MnGaAl3 (Imma) / r²SCAN / magnetic moment: 0.00 μB/atom
U2Am3O10 (C2/m) / r²SCAN+U / Js: 1.11 T / spin polarization of the density of states at the Fermi level: 100 %
Ni2Cu4Al (R3m), (0001)-plane biaxial strain: -1.6% / r²SCAN (remark: doubtful) / spin polarization near the Fermi level: -37.12 %
Rb2ReCl4F2 (C2/m) / HSE06 / calculated electronic band gap: 2.94 eV
Ag2BeSiTe4 (I-4) / r²SCAN+rVV10 / volume per atom: 27.7 Å³ per atom
Ca3AlO (Pm-3m), +1% strain along [110], no Poisson relaxation / HSE03 / calculated electronic band gap: 0.00 eV
NaAlP2O7 (P21/c) / HSE06 / calculated electronic band gap: 7.46 eV
BaNiCuSi (P63mc) / r²SCAN / volume per atom: 20.4 Å³ per atom
C26H18Br2Cl2CuN4O6S2 (P-1) / r²SCAN+rVV10 / ΘCW: -3.0 K
SnO2 (Ama2) / r²SCAN / effective mass of electrons: 0.49 m_e; vs experimental value: SnO2 (P42/mnm): electron mass = 0.3 m_e (density-of-states)
pyrochlore Y2Ge2O7 (Fd-3m), Ge 3d core level, reference: germanium, in space group 227 / r²SCAN / binding energy relative to the valence band maximum: 28.56 eV / BE shift: -0.80 eV / core-level binding energy shift due to initial-state effects: -1.69 eV / relaxation contribution to the binding energy shift: 0.89 eV
MgCrSi2O6 (C2/c) / r²SCAN+U / me* along b: 4.0 m_e / electron m* at 9° relative to the a axis: 4.1 m_e / electron effective mass at 9° from c*: 12 m_e
Mg2Zn2HfSnO8 (C2/m) / r²SCAN+rVV10 / hole effective mass mh* harmonically averaged over directions: 1.138 m_e
CsTeSe3 (P21/c) / HSE06 / calculated electronic band gap: 1.30 eV
ZrPdSi (Pnma), p-type conduction / HSE06+SOC / (S²σ/τ)_max at room temperature: 9.4 ×10¹⁰ W/(m K² s) / (S²σ/τ)_max at T = 600 K: 18 ×10¹⁰ W/(m K² s) / (S²σ/τ)_max at T = 900 K: 18 ×10¹⁰ W/(m K² s)
V2O3(OH)2 (C2/m) / r²SCAN+U+rVV10 / magnetic moment: 0.22 μB/atom
TaVO5 (P4/n), p-type conduction / HSE06+SOC / absolute Seebeck coefficient S(T = 300 K) at doping level N = 1e+18 cm⁻³: 737 μV/K / absolute Seebeck coefficient S(T = 300 K) at doping level N = 1e+19 cm⁻³: 539 μV/K / absolute Seebeck coefficient S(T = 300 K) at doping level N = 1e+20 cm⁻³: 340 μV/K / absolute Seebeck coefficient S(T = 300 K) at doping level N = 1e+21 cm⁻³: 145 μV/K
Ca2PdO3 (Immm) / r²SCAN / convex hull distance ΔE_hull: 59 meV per atom / cohesive energy per atom: 5.13 eV atom⁻¹ / theoretical density: 4.95 g/cm^3
Rh8Ni (I4/mmm), (110) surface, 11.3 Å film / PBEsol / E_surf: 2.78 J/m²
Hf3Si2 (P4/mbm), dilute P dopant / r²SCAN (remark: it replaces Si; with a chemical potential of -1.33 eV for the replaced atom) / ΔH_sol (elemental solute reference): -2.31 eV
BaTeS2O8 (C2/m) / r²SCAN / electron effective mass for density of states calculations: 6.0 m_e / effective conduction band density of states (300 K): 3.7e+20 cm^-3 / gap to the next-higher conduction band: 0.43 eV / hole mass: 10 m_e / hole DOS mass mdh: 10 m_e / VB effective density of states at room temperature: 8.2e+20 cm^-3
TlNiO3 (Pnma), (001) surface / r²SCAN / E_surf: 1.15 J/m²
Ba2CaWO6 (I4/m) / Boltzmann equation in r²SCAN / relative coherence contribution to the lattice thermal conductivity at room temperature (BTE, r2SCAN): 22.59 % / κL anisotropy (max/min) at room temperature from the r²SCAN phonon BTE: 1.03 / lattice thermal conductivity along the least conductive direction at room temperature (r2SCAN): 1.45 W/(m K) / mean fractional phonon linewidth at room temperature from r²SCAN Boltzmann transport calculations: 5.00 % / average lattice thermal conductivity at room temperature from the Boltzmann transport equation with r2SCAN: 1.46 W/(m K)
Nb6RhAu (Pm-3), neutral Au vacancy, 32 atoms per supercell, pure elements as reference / r²SCAN+D3(BJ) / E_form: 3.90 eV